Formula & Symmetry & Method & Absorptive part of the interband relative permittivity at 0.5 eV & Absorptive part of the interband relative permittivity at 0.75 eV & Absorptive part of the interband relative permittivity at 1 eV & Absorptive part of the interband relative permittivity at 1.25 eV & Absorptive part of the interband relative permittivity at 1.5 eV & Absorptive part of the interband relative permittivity at 2 eV \\
\hline
YRhPt₂Ge₂ & P-3m1, #164 & DFT-r2SCAN & 26 & 23 & 31 & 29 & 23 & 13 \\